Simulation summary

With DFT (PBEsol), we obtain for TaVCN (R3m) a volume of the unit cell (hexagonal axes, 12 atoms) of 117.6 Å³.